Formula & Space group & Functional & Average DOS within approximately ±0.2 eV of the Fermi level [states/eV per atom] \\
\hline
Au$_5$Zn & P$\bar{6}$2m, no. 189 & r2SCAN+D4 & 0.266 \\